R-3c AlF3(01-12) on Fm-3m RbI(110) | r2SCAN+rVV10 | work of separation 0.45 J/m^2 | shortest distance across the interface 2.80 Å | interfacial dipole shift 2.09 eV
rhombohedral MnTiO3(01-12)/orthorhombic AlInN2(100) [wurtzite (11-20)] junction | r2SCAN+rVV10 | work of separation 2.98 J/m^2 | shortest distance across the interface 1.77 Å | interfacial dipole shift -0.79 eV
tetragonal RbAgO(101)/monoclinic Ta2O5(100) junction | r2SCAN+rVV10 | work of separation 0.298 J/m^2 | shortest distance across the interface 2.82 Å | interfacial dipole shift -1.78 eV
grossite CaAl4O7(110)/monoclinic Gd3BiO3(20-1) junction | r2SCAN+rVV10 | work of separation 1.72 J/m^2 | shortest distance across the interface 2.26 Å | interfacial dipole shift -1.46 eV
rhombohedral Zr3O(0001)/tetragonal YSi2(001) junction, lattice match 3 | r2SCAN+rVV10 | work of separation 3.82 J/m^2 | shortest distance across the interface 2.58 Å | contact potential -0.123 eV
tetragonal GeO2(100)/rhombohedral KNdTe2(10-11) junction | r2SCAN+rVV10 | work of separation 0.56 J/m^2 | shortest distance across the interface 2.44 Å | interfacial dipole shift 1.74 eV
TiSi2-type RuAl2(001)/cubic InP(111)B junction | r2SCAN+rVV10 | work of separation 2.14 J/m^2 | shortest distance across the interface 2.39 Å | interfacial dipole shift -0.892 eV
tetragonal Zr2Si(101)/cubic NaF(100) junction, lattice match 2 | r2SCAN+rVV10 (remark: this method failed a lab check: work of separation) | work of separation 0.744 J/m^2
Fm-3m Cu(100) on Ama2 Sr2GeSe4(010) | r2SCAN+rVV10 (remark: this method failed a lab check: work of separation) | work of separation 0.848 J/m^2
cubic CsCl(110)/tetragonal PtS(101) junction | r2SCAN+rVV10 | work of separation 0.471 J/m^2 | shortest distance across the interface 2.56 Å | interfacial dipole shift -1.84 eV
C15 MgCu2(111)/trigonal HfS2(0001) junction | r2SCAN+rVV10 (remark: this method failed a lab check: work of separation) | work of separation 1.01 J/m^2
CsCl-type PrCd(110)/cubic BAs(110) junction | r2SCAN+rVV10 (remark: this method failed a lab check: work of separation) | work of separation 2.01 J/m^2
Sn(100)/Zr-terminated 211 MAX-type Zr2SnC(0001) interface | r2SCAN+rVV10 | work of separation 3.13 J/m^2 | work of adhesion (capped at twice the metal surface energy) 1.19 J/m^2 | wetting angle θ 0 ° | vertical distance across the interface 2.54 Å
cubic BaNbO3(100)/β-Mo2N(001) junction | r2SCAN+rVV10 | work of separation 4.16 J/m^2 | shortest distance across the interface 2.08 Å | contact potential -1.02 eV
Sr(111)/Ta-terminated ε-Fe2N-type Ta2N(10−11) interface | r2SCAN+rVV10 | work of separation 2.34 J/m^2 | work of adhesion (capped at twice the metal surface energy) 0.859 J/m^2 | wetting angle θ 0 ° | vertical distance across the interface 2.00 Å
cubic SrTiO3(110)/cubic GaSb(110) junction, lattice match 2 | r2SCAN+rVV10 | work of separation 0.314 J/m^2 | shortest distance across the interface 1.87 Å | interfacial dipole shift 0.423 eV
tetragonal V5Si3(101)/paraelectric BaAl2O4(0001) junction | r2SCAN+rVV10 (remark: this method failed a lab check: work of separation) | work of separation 2.07 J/m^2
Fm-3m NdS(100) on P42/mnm IrO2(110) | r2SCAN+rVV10 | work of separation 2.97 J/m^2 | shortest distance across the interface 2.25 Å | contact potential -3.76 eV
Fd-3m Ge(110) on P-4m2 AlGaAs2(100) [zincblende (110)] | r2SCAN+rVV10 | work of separation 2.14 J/m^2 | shortest distance across the interface 2.47 Å | interfacial dipole shift 0.284 eV
V(110)/ZrO2(100) (polar orthorhombic hafnia type) interface | r2SCAN+rVV10 (remark: this method failed a lab check: a work of adhesion's change between two substrates) | work of separation 2.89 J/m^2 | work of adhesion (capped at twice the metal surface energy) 2.89 J/m^2 | wetting angle θ 90.6 °
Pm-3m YAg(110) on P63/mcm Zr5Al3C(10-10) | r2SCAN+rVV10 | work of separation 2.49 J/m^2 | shortest distance across the interface 2.57 Å | contact potential -1.19 eV
cubic MgSe(100)/palmierite-type Sr3V2O8(01-12) junction | r2SCAN+rVV10 | work of separation 0.85 J/m^2 | shortest distance across the interface 2.04 Å | interfacial dipole shift 1.67 eV
BL TiTeSe | r2SCAN+rVV10 (remark: this method failed a lab check: work of separation) | work of separation 0.330 J/m^2
Fm-3m ScS(100) on Fm-3m TaC(100) | r2SCAN+rVV10 | work of separation 1.17 J/m^2 | shortest distance across the interface 2.27 Å | contact potential -0.574 eV